r²SCAN+rVV10 run on r-boron nitride, at 600 kelvin finished: median speed (heat carriers along the worst direction) = 3.6 km/s, median lifetime (heat carriers along the worst direction) = 6.8 ps